First-principles data

## amorphous SiO2/largely crystalline HfO2 with a layer of Tl oxide
r²SCAN results
remark: a learned potential made the glass
change in threshold voltage: -1.111 V
increase in total thickness (Δd): 2.678 Å
relative energy per cation (crystalline oxide = 0): -0.694 eV

## a-SiO2/largely crystalline HfO2 with a dipole layer of mixed oxide, 75% La plus 25% Li
r²SCAN results
remark: a learned potential made the glass
change in threshold voltage: -0.738 V
increase in total thickness (Δd): 2.410 Å
relative energy per cation (crystalline oxide = 0): -0.612 eV